According to r²SCAN+rVV10, C$_{5}$H$_{7}$O$_{2}$Tl (Iba2, No. 45) has a thallium 6s occupation number per atom of 1.8, a centroid of the occupied Tl 6s PDOS (E$_{VBM}$ = 0) of -2.78 eV, a thallium 6p occupation number per atom of 0.6, a centroid of the occupied Tl 6p PDOS (E$_{VBM}$ = 0) of -3.21 eV, a hydrogen 1s occupation number per atom of 0.6 and a centroid of the occupied H 1s PDOS (E$_{VBM}$ = 0) of -5.04 eV.
When CaO (Fm-3m) is measured, the formation enthalpy is -634.3 kJ/mol (rock-salt, 298 K). According to BEEF-vdW, CaO has a formation energy of -3.0 eV per atom.
At the mBEEF level, AgInLaPd (R3m, No. 160) shows a DOS near E$_{F}$ (about ±0.2 eV) of 0.724 states/eV per atom and an average electron speed at the Fermi level of 4.049 10⁵ m/s.
According to PET-OMAD-S (machine-learned potential), As$_{2}$In$_{5}$P$_{2}$Sb (Imm2, No. 44) has a Debye temperature from elastic constants of 234.6 K.
At the r²SCAN+rVV10 level, Fe$_{2}$B (001)/La$_{2}$SiO$_{5}$ (100) (remark: this method failed a lab check: work of separation) shows a work of separation (WoS) of 1.39 J m⁻².
According to r²SCAN+rVV10, BiOSe$_{2}$Y (P4/nmm, No. 129) has a modulus of rigidity (G) of 25.5 GPa, a Young's modulus of 67.9 GPa, a Poisson's ratio σ of 0.33, a D$_{calc}$ of 6.71 g/cm3, a K of 62.7 GPa and an A$_{U}$ of 5.7.
According to r²SCAN + spin-orbit coupling, C$_{2}$H$_{4}$N$_{4}$O$_{2}$S$_{2}$ (P2$_{1}$/c, No. 14) has an energy separation of the spin-split valence bands of 0.00 meV, a spin-splitting parameter α of the valence band of 0.00 eV Å, a conduction-electron spin splitting of 0.00 meV and a conduction-band spin-splitting coefficient α of 0.00 eV Å.
According to r²SCAN + spin-orbit coupling, Cu2HgSiSe4 (I-42m) has an electronic band gap at the r2SCAN+SOC level of 0.19 eV.
At the DFT-HSE06 level, Mg$_{2}$MnO$_{6}$W (R3, No. 146) shows a calculated VBM–CBM gap of 3.4 eV.
According to r²SCAN+rVV10 with HSE06 band edges, trigonal Pr$_{2}$O$_{3}$ (0001) with a CeO$_{2}$ (111) overlayer (remark: 4f levels left out) has a band offset VBM(CeO$_{2}$) − VBM(Pr$_{2}$O$_{3}$) of 0.258 eV and a band offset CBM(CeO$_{2}$) − CBM(Pr$_{2}$O$_{3}$) of -1.46 eV.
According to DFT-r2SCAN, FeNiP (P4/nmm, No. 129) has a magnetic moment on the iron atom of 1.81 μB, a magnetic moment on the nickel atom of -0.48 μB and a magnetic moment on the phosphorus atom of -0.10 μB.
According to r²SCAN+U, Li2CrVO4 (P2/m) has a net magnetization of 0.1 μB/atom.
According to DFT-r2SCAN, AsCaPt (P$\bar{6}$m2, No. 187) has a ħω_p of 4.98 eV, an rms band velocity at the Fermi level of 6.16 ×10⁵ m/s, a ρ$_{0λ}$ product of 15.1 ×10⁻¹⁶ Ω m², a minimum plasma energy ħω_p of 1.13 eV, a Drude plasma energy (maximum over directions) of 6.05 eV and a ρλ product along the best axis of 10.5 ×10⁻¹⁶ Ω m².
At the DFT-r2SCAN level, AuInYb (P$\bar{6}$2m, No. 189) shows a 298 K rms displacement ⟨u_c²⟩^(1/2) of ytterbium atoms of 0.098 Å, a u$_{rms}$,⊥c(Yb, 298 K) of 0.100 Å, a 298 K rms displacement ⟨u_c²⟩^(1/2) of gold atoms of 0.105 Å, a u$_{rms}$,⊥c(Au, 298 K) of 0.099 Å, a 298 K rms displacement ⟨u_c²⟩^(1/2) of indium atoms of 0.109 Å and a u$_{rms}$,⊥c(In, 298 K) of 0.095 Å.
At the r²SCAN+U level, Ca2FeO4 (Cmce) (remark: the magnetic order is undecided) shows a highest magnetic moment on any atom of 3.44 μB, a spontaneous magnetization of 0.56 T, an unsigned degree of spin polarisation at E$_{F}$ of 100 % and an energy by which FM order is favored over the best competing order of 2 meV per magnetic atom.
At the r²SCAN+rVV10 with HSE06 band edges level, an As$_\text{Se}$ center in Al$_{2}$BiSe$_{4}$ (P4/nnc, No. 126) (Δμ at the growth limit of lowest defect ΔH$_{f}$) (remark: further charges may be stable) shows a formation energy at the VBM for charge state +1 of 0.69 eV, a formation energy at the VBM for charge state 0 of 1.26 eV and a formation energy at the VBM for charge state -1 of 2.19 eV.
At the r²SCAN with HSE06's shift level, amorphous Ge$_{7}$Te$_{87}$Se$_{6}$ (remark: a learned potential made the glass) shows a refractive index n at λ = 1550 nm of 4.781.
According to r²SCAN+rVV10, Ca(HSeO$_{4}$)$_{2}$·H$_{2}$O (P2$_{1}$/c, No. 14) has a formation energy of -1.3 eV per atom.
According to r²SCAN+rVV10, As$_{3}$Ba$_{4}$ (I$\bar{4}$3d, No. 220) has a formation energy of -1.3 eV per atom.
According to r²SCAN + spin-orbit coupling, conduction electrons in monazite-type CrO$_{4}$Sr (remark: The electrons are so heavy that they may hop rather than move in bands, which the calculation assumes) has a (S²σ/τ)_max at T = 300 K of 14 ×10¹⁰ W/(m K² s), a (S²σ/τ)_max at T = 600 K of 14 ×10¹⁰ W/(m K² s) and a (S²σ/τ)_max at T = 900 K of 12 ×10¹⁰ W/(m K² s).
According to DFT-r2SCAN, the (121) surface of ScMoO3 (Pnma) has a surface ionization potential (IP) of 3.8 eV.
At the DFT-HSE06 level, argyrodite-type Ag$_{7}$S$_{6}$Ta (Pc, No. 7) shows a calculated VBM–CBM gap of 1.7 eV.
At the HSE06 + spin-orbit coupling level, electrons in WO2F2 (Cmcm) shows a thermopower at 600 K for a doping level of 1e+18 cm⁻³ of -644 μV K⁻¹, a thermopower at 600 K for a doping level of 1e+19 cm⁻³ of -446 μV K⁻¹, a thermopower at 600 K for a doping level of 1e+20 cm⁻³ of -248 μV K⁻¹ and a thermopower at 600 K for a doping level of 1e+21 cm⁻³ of -74 μV K⁻¹.
At the DFT-r2SCAN level, Pd4Au3Pb (I4/mmm) shows a N_4d(E$_{F}$) of Pd in states/(eV·Pd atom) of 0.32, a N_5d(E$_{F}$) of Au in states/(eV·Au atom) of 0.14, a N_6s(E$_{F}$) of Pb in states/(eV·Pb atom) of 0.072 and a N_6p(E$_{F}$) of Pb in states/(eV·Pb atom) of 0.55.
According to r²SCAN+U, GeO$_{4}$U (I4$_{1}$/amd, No. 141) has an energy separation to the next valence band of the same spin of 0.18 eV.
At the DFT-HSE06 level, Mo$_{2}$ScSi$_{2}$ (P4/mbm, No. 127) (constrained to the ScNb$_{2}$Si$_{2}$ lattice) shows a calculated VBM–CBM gap of 0.0 eV.
At the DFT-r2SCAN level, Nb$_{6}$PtW (I4/mmm, No. 139) shows a lowest optical phonon frequency at Γ (imaginary shown as negative) of 105.4 cm-1.
According to r²SCAN + spin-orbit coupling, holes in MgHg3S4 (P-43m) (remark: The undoped crystal's own electrons and holes change the coefficient by 10 μV/K or more up to 10¹⁹ per cm³ at 900 K, and the second set's often at heavier doping and lower temperature too. Those values hang on the gap, and on giving electrons and holes the same relaxation time. r2SCAN usually makes a gap too narrow. HSE06 gives these bands a gap of 1.36 eV) has a thermopower at 900 K for a doping level of 1e+18 cm⁻³ of 177 μV K⁻¹, a thermopower at 900 K for a doping level of 1e+19 cm⁻³ of 548 μV K⁻¹, a thermopower at 900 K for a doping level of 1e+20 cm⁻³ of 364 μV K⁻¹ and a thermopower at 900 K for a doping level of 1e+21 cm⁻³ of 175 μV K⁻¹.
According to PET-OMat-S+D3(BJ) (machine-learned potential), PtS$_{3}$Se$_{3}$Sn$_{2}$ (P3m1, No. 156) (ε_[0001] = -1.2%, uniaxial) has a lowest optical phonon frequency at Γ (imaginary shown as negative) of 29.70 cm-1.
According to DFT-r2SCAN, O$_{6}$PaSr$_{2}$Tl$_{3}$ (C2/m, No. 12) has a thallium 6s occupation number per atom of 1.7, a centroid of the occupied Tl 6s PDOS (E$_{VBM}$ = 0) of -3.71 eV, a thallium 6p occupation number per atom of 0.8, a centroid of the occupied Tl 6p PDOS (E$_{VBM}$ = 0) of -2.65 eV, a protactinium 6d occupation number per atom of 1.7 and a centroid of the occupied Pa 6d PDOS (E$_{VBM}$ = 0) of -2.88 eV.
According to DFT-r2SCAN, HfSn3O8 (P2) has a volume of 12 Å³/atom.
According to DFT-r2SCAN, SrSi7N10 (Pc) (remark: signs depend on the cell's orientation) has a linear EO (Pockels) coefficient r$_{33}$ of 1.98 pm/V, a linear EO (Pockels) coefficient r$_{13}$ of 1.55 pm/V, a linear EO (Pockels) coefficient r$_{31}$ of 0.90 pm/V, a linear EO (Pockels) coefficient r$_{11}$ of 0.89 pm/V, a linear EO (Pockels) coefficient r$_{23}$ of 0.61 pm/V and a linear EO (Pockels) coefficient r$_{21}$ of 0.34 pm/V.